Simulation summary

| Crystal | Method | Remark | Result |
|---|---|---|---|
| film of tetragonal CuInSe2(110) on half-Heusler LiZnP(110) | r²SCAN+rVV10 | - | ideal work of separation 1.30 J m⁻²; shortest interatomic distance across the interface 2.27 Å; interfacial dipole 0.785 eV |
| film of rhombohedral CaCN2(01-12) on rhombohedral CdCN2(01-12) | r²SCAN+rVV10 | - | ideal work of separation 1.19 J m⁻²; shortest interatomic distance across the interface 2.37 Å; interfacial dipole -0.436 eV |
| film of tetragonal InGaP2(112) [zincblende (110)] on rhombohedral KPrS2(10-14) | r²SCAN+rVV10 | - | ideal work of separation 0.63 J m⁻²; shortest interatomic distance across the interface 2.44 Å; interfacial dipole 1.43 eV |
| film of orthorhombic Si2N2O(110) on rhombohedral LaAlO3(11-20), lattice match 3 | r²SCAN+rVV10 | - | ideal work of separation 1.73 J m⁻²; shortest interatomic distance across the interface 1.64 Å; interfacial dipole 1.40 eV |
| film of tetragonal ZnP2(001) on cubic C(100) | r²SCAN+rVV10 | - | ideal work of separation 1.54 J m⁻²; shortest interatomic distance across the interface 1.90 Å; interfacial dipole -1.10 eV |
| film of trigonal Ge2Sb2Te5(0001) on rhombohedral Al2O3(0001) | r²SCAN+rVV10 | - | ideal work of separation 0.43 J m⁻²; shortest interatomic distance across the interface 2.98 Å; interfacial dipole -0.68 eV |
| film of hexagonal Pd2Si(10-10) on hexagonal TiSe(10-10) | r²SCAN+rVV10 | - | ideal work of separation 2.08 J m⁻²; shortest interatomic distance across the interface 2.55 Å; contact potential difference Φ(Pd2Si) − Φ(TiSe) 0.757 eV |
| film of hexagonal TaSi2(10-10) on β-Mo2N(101) | r²SCAN+rVV10 | - | ideal work of separation 5.24 J m⁻²; shortest interatomic distance across the interface 2.15 Å; contact potential difference Φ(TaSi2) − Φ(Mo2N) 0.21 eV |
| film of hexagonal TaSi2(0001) on delafossite PtCoO2(0001) | r²SCAN+rVV10 | - | ideal work of separation 6.88 J m⁻²; shortest interatomic distance across the interface 2.43 Å; contact potential difference Φ(TaSi2) − Φ(PtCoO2) -0.88 eV |
| film of tetragonal CuGaTe2(110) on cubic InP(110) | r²SCAN+rVV10 | - | work of separation W_sep 1.34 J m⁻²; shortest interatomic distance across the interface 2.22 Å; interfacial dipole 0.01 eV |
| Pm-3m TbZn(100) on Fm-3m KF(100) | r²SCAN+rVV10 | this method failed a lab check: work of separation | ideal work of separation 0.423 J m⁻² |
| film of tetragonal CuAl2(110) on cubic FeRh(111) | r²SCAN+rVV10 | - | ideal work of separation 4.54 J m⁻²; shortest interatomic distance across the interface 2.36 Å; contact potential difference Φ(CuAl2) − Φ(FeRh) -0.12 eV |
| film of zinc-blende BeTe(110) on hexagonal SrCuAs(10-10) | r²SCAN+rVV10 | - | ideal work of separation 0.479 J m⁻²; shortest interatomic distance across the interface 2.26 Å; interfacial dipole 0.489 eV |
| Fm-3m Al(100) on P6/mmm TiB2(10-11) | r²SCAN+rVV10 | - | ideal work of separation 2.89 J m⁻²; shortest interatomic distance across the interface 2.13 Å; contact potential difference Φ(Al) − Φ(TiB2) -0.282 eV |
| film of cubic ScAl3(100) on TiO2(100) (P42/mnm) | r²SCAN+rVV10 | this method failed a lab check: work of separation | ideal work of separation 1.38 J m⁻² |
| film of tetragonal WSi2(110) on orthorhombic TiGe2(010) | r²SCAN+rVV10 | - | ideal work of separation 2.50 J m⁻²; shortest interatomic distance across the interface 2.46 Å; contact potential difference Φ(WSi2) − Φ(TiGe2) -0.32 eV |
| film of Chevrel-phase Mo3Te4(11-20) on CsCl-type ThTe(100) | r²SCAN+rVV10 | - | ideal work of separation 2.52 J m⁻²; shortest interatomic distance across the interface 3.05 Å; contact potential difference Φ(Mo3Te4) − Φ(ThTe) 1.14 eV |
| Pn-3m SiC2N4(100) on C2/m HgCdO2(100) | r²SCAN+rVV10 | - | ideal work of separation 1.46 J m⁻²; shortest interatomic distance across the interface 1.66 Å; interfacial dipole 1.89 eV |
| film of trigonal ZrTe2(0001) on hexagonal BN(0001) | r²SCAN+rVV10 | this method failed a lab check: work of separation | ideal work of separation 0.314 J m⁻² |
| P42/mnm TiO2(100) on I-42d CaGeN2(110) | r²SCAN+rVV10 | - | ideal work of separation 1.55 J m⁻²; shortest interatomic distance across the interface 1.81 Å; interfacial dipole 1.22 eV |
| film of rhombohedral RbTbSe2(10-14) on half-Heusler TaRuSb(110) | r²SCAN+rVV10 | - | ideal work of separation 1.01 J m⁻²; shortest interatomic distance across the interface 2.58 Å; interfacial dipole -1.18 eV |
| film of tetragonal Hf3Ge(100) on monoclinic AlGa3N4(010) [wurtzite (11-20)] | r²SCAN+rVV10 | this method failed a lab check: work of separation | ideal work of separation 3.48 J m⁻² |
| film of hexagonal Ta3AlC2(0001) on fcc Al(110), lattice match 3 | r²SCAN+rVV10 | - | ideal work of separation 3.84 J m⁻²; shortest interatomic distance across the interface 2.68 Å; contact potential difference Φ(Ta3AlC2) − Φ(Al) 0.857 eV |
| C2/c Ta2O5(100) on R-3m MgCN2(01-12) | r²SCAN+rVV10 | - | ideal work of separation 1.01 J m⁻²; shortest interatomic distance across the interface 2.10 Å; interfacial dipole 0.52 eV |